First-principles data

Ce₆Os₂Pb [C2/m] was studied in r2SCAN meta-GGA, where its net spin moment (with spin-orbit coupling) equals 3.93 μB per formula unit.
Within r2SCAN+rVV10, BaAu2SbSe4 [I222] is found to have a net spin moment (with spin-orbit coupling) of 0.22 μB per formula unit.
Within r2SCAN meta-GGA, Ba₈In₂Sn [Immm] is found to have a net spin moment (with spin-orbit coupling) of 1.48 μB per formula unit.
Within r2SCAN meta-GGA, Sr5Pu3O12 [P-62m] is found to have a net spin moment (with spin-orbit coupling) of 9.53 μB per formula unit.